Computed values

optB86b-vdW run on TaTi2Ni6Al3 (space group Immm) finished: computed band gap = 0.0 eV
optPBE-vdW run on VTa (space group P4/nmm) finished: computed band gap = 0.0 eV
HSE06 run on TaPt5 (space group C2/m) finished: computed band gap = 0.0 eV
HSE06 run on Zr2WTa3 (space group R-3m) finished: computed band gap = 0.0 eV